DFT results

r2SCAN + SOC predicts that Fe2 Ga3 La3 in C2/m has a MAE/V of 0.40 MJ/m³, a magnetocrystalline energy of 0.23 meV per magnetic atom, a μ₀H_a of 4.5 T, a magnetic hardness parameter κ of 3.18, a BH_max limit of 10 kJ/m³ and a spin part of the magnetisation of 0.22 T. r2SCAN + SOC gives Au7 Mn1 in I4/mmm a MAE/V of -0.58 MJ/m³, a magnetocrystalline energy of -0.50 meV per magnetic atom and a spin part of the magnetisation of 0.39 T. r2SCAN + SOC gives Mn1 Pd5 Zn4 in P4/mmm a MAE/V of -0.19 MJ/m³ and a magnetocrystalline energy of -0.16 meV per magnetic atom. r2SCAN + SOC predicts that Fe6 Sn1 V5 in Immm has a MAE/V of 0.33 MJ/m³, a magnetocrystalline energy of 0.029 meV per magnetic atom, a μ₀H_a of 1.9 T, a magnetic hardness parameter κ of 1.45, a BH_max limit of 39 kJ/m³ and a spin part of the magnetisation of 0.44 T. r2SCAN + SOC predicts that ZrCrAl in Amm2 has a MAE/V of 0.24 MJ/m³, a magnetocrystalline energy of 0.080 meV per magnetic atom, a μ₀H_a of 2.7 T, a magnetic hardness parameter κ of 2.48, a BH_max limit of 10 kJ/m³ and a spin part of the magnetisation of 0.22 T. r2SCAN + SOC predicts that Mn1 Na1 O6 Te1 in P-31c has a MAE/V of 0.032 MJ/m³, a magnetocrystalline energy of 0.022 meV per magnetic atom and a spin part of the magnetisation of 0.21 T.